formula & symmetry & functional & result \\
\hline
Ti2C & Fd-3m & r²SCAN & unit cell volume 642.3 Å³; number of atoms in the cell 48 \\
LiYbAg2P2 & P-3m1 & r²SCAN & unit cell volume 104.6 Å³; number of formula units Z 1 \\